We ran r²SCAN+rVV10 on the potassium lanthanum promethium telluride K3La2PmTe6 [C2/m, #12] and found that its distance to the next valence band is 0.00 eV.
When B3Na3O9Sc2 [R-3c, #167] is calculated with DFT-r2SCAN, the energy above hull is 4 meV/atom, the cohesive energy is 6.11 eV/atom and the density is 2.62 g/cm³.
When EuFO4S [Pnma, #62] is calculated with DFT-r2SCAN, the nearest neighbours (S–O) is 1.45 Å and the nearest neighbours (Eu–F) is 2.24 Å.
When CsAcZnSe3 [Cmcm] is calculated with r²SCAN+rVV10, the energy above hull is 22 meV/atom, the cohesive energy is 4.06 eV/atom, the density is 5.41 g/cm³ and the formation energy with spin-orbit coupling is -1.660 eV/atom.
We ran DFT-r2SCAN on C2InSiTa4 [P-6m2, #187] and found that its interband ε2 (3 eV) is 15 and its interband ε2 (5 eV) is 10.
When C6H9F6NdO9 [P-1] is calculated with r²SCAN+rVV10, the hole mass (at 4° from the normal to the bc plane) is 14 m_e and the hole mass (at 2° from c) is 24 m_e.
We ran HSE06 with spin–orbit coupling on holes in FP3Sr5 [P6_3/mcm, #193] and found that its Seebeck coefficient at 300 K (doping 1e+18 per cm³) is 323 μV/K, its Seebeck coefficient at 300 K (doping 1e+19 per cm³) is 145 μV/K and its Seebeck coefficient at 300 K (doping 1e+20 per cm³) is 41 μV/K.
When Ba2NP2Ru2 [C2/m, #12] is calculated with DFT-r2SCAN, the bulk modulus is 84 GPa.